First-principles data

r²SCAN gives FeIrNbRu [Pmmm, No. 47] an average volume of niobium atoms by Bader partitioning of 11.9 Å³, an average volume of iron atoms by Bader partitioning of 10.8 Å³, an average volume of ruthenium atoms by Bader partitioning of 16.0 Å³ and an average volume of iridium atoms by Bader partitioning of 18.7 Å³. r²SCAN gives IrSnTe [P2_1, No. 4] an average volume of tin atoms by Bader partitioning of 20.9 Å³, an average volume of iridium atoms by Bader partitioning of 21.8 Å³ and an average volume of tellurium atoms by Bader partitioning of 25.4 Å³. r2SCAN+rVV10 gives AuPRbSSe2 [C2/m, No. 12] an average volume of rubidium atoms by Bader partitioning of 27.1 Å³, an average volume of gold atoms by Bader partitioning of 29.8 Å³, an average volume of phosphorus atoms by Bader partitioning of 13.1 Å³, an average volume of selenium atoms by Bader partitioning of 29.6 Å³ and an average volume of sulfur atoms by Bader partitioning of 32.5 Å³. r²SCAN predicts that FeNbTi2 [P4/mmm, No. 123] has an average volume of titanium atoms by Bader partitioning of 11.1 Å³, an average volume of niobium atoms by Bader partitioning of 21.8 Å³ and an average volume of iron atoms by Bader partitioning of 17.6 Å³. r²SCAN gives Au5Bi [Cmmm] an average volume of gold atoms by Bader partitioning of 19.4 Å³ and an average volume of bismuth atoms by Bader partitioning of 20.0 Å³. r²SCAN predicts that BiSn2Ti8 [C2/m, No. 12] has an average volume of titanium atoms by Bader partitioning of 15.0 Å³, an average volume of tin atoms by Bader partitioning of 28.0 Å³ and an average volume of bismuth atoms by Bader partitioning of 29.7 Å³. r2SCAN+rVV10 predicts that Cd3MgTe4 [P-43m, No. 215] has an average volume of magnesium atoms by Bader partitioning of 7.6 Å³, an average volume of cadmium atoms by Bader partitioning of 24.5 Å³ and an average volume of tellurium atoms by Bader partitioning of 48.2 Å³. r2SCAN+rVV10 gives InP3Sr3 [Pnma, No. 62] an average volume of strontium atoms by Bader partitioning of 20.0 Å³, an average volume of indium atoms by Bader partitioning of 21.2 Å³ and an average volume of phosphorus atoms by Bader partitioning of 36.8 Å³. r²SCAN predicts that H2NaO8P2Sc [Cc, No. 9] has an average volume of sodium atoms by Bader partitioning of 9.1 Å³, an average volume of scandium atoms by Bader partitioning of 8.3 Å³, an average volume of hydrogen atoms by Bader partitioning of 1.7 Å³, an average volume of phosphorus atoms by Bader partitioning of 2.8 Å³ and an average volume of oxygen atoms by Bader partitioning of 16.7 Å³. r2SCAN+U+rVV10 predicts that HgMn3Cl8 [R-3m] has an average volume of mercury atoms by Bader partitioning of 19.2 Å³, an average volume of manganese atoms by Bader partitioning of 11.4 Å³ and an average volume of chlorine atoms by Bader partitioning of 28.5 Å³. r2SCAN+rVV10 gives Ba2Br2Te [P-3m1, No. 164] an average volume of barium atoms by Bader partitioning of 28.8 Å³, an average volume of tellurium atoms by Bader partitioning of 57.0 Å³ and an average volume of bromine atoms by Bader partitioning of 39.8 Å³. r²SCAN predicts that PtSc2 [Pnma, No. 62] has an average volume of scandium atoms by Bader partitioning of 12.1 Å³ and an average volume of platinum atoms by Bader partitioning of 36.7 Å³. r2SCAN+U predicts that B4Fe3O12Pa [P1, No. 1] has an average volume of iron atoms by Bader partitioning of 9.1 Å³, an average volume of protactinium atoms by Bader partitioning of 15.5 Å³, an average volume of boron atoms by Bader partitioning of 1.5 Å³ and an average volume of oxygen atoms by Bader partitioning of 13.1 Å³. r²SCAN gives CuNiPt [I4mm, No. 107] an average volume of nickel atoms by Bader partitioning of 10.6 Å³, an average volume of platinum atoms by Bader partitioning of 16.3 Å³ and an average volume of copper atoms by Bader partitioning of 10.8 Å³. r²SCAN gives Cr4InNiS8 [F-43m, No. 216] an average volume of nickel atoms by Bader partitioning of 13.9 Å³, an average volume of indium atoms by Bader partitioning of 17.9 Å³, an average volume of chromium atoms by Bader partitioning of 9.7 Å³ and an average volume of sulfur atoms by Bader partitioning of 22.8 Å³. r2SCAN+U predicts that Ba2Mn3O8 [C2/m, No. 12] has an average volume of barium atoms by Bader partitioning of 24.7 Å³, an average volume of manganese atoms by Bader partitioning of 7.0 Å³ and an average volume of oxygen atoms by Bader partitioning of 13.3 Å³.